Calculated properties

DFT (r2SCAN) predicts that WCoP2 in P63/mmc has a total magnetic moment of 0.00 μB per formula unit. r²SCAN+U gives CsRb2UO4 in C2/m a total magnetic moment of 0.00 μB per formula unit. DFT (r2SCAN) predicts that tetragonal Ti4W8Au3 in I4mm, no. 107 has a total magnetic moment of 0.00 μB per formula unit. r²SCAN+rVV10 predicts that triclinic NiNb3F18 in P-1, no. 2 (remark: the magnetic order is undecided) has a total magnetic moment of 3.00 μB per formula unit.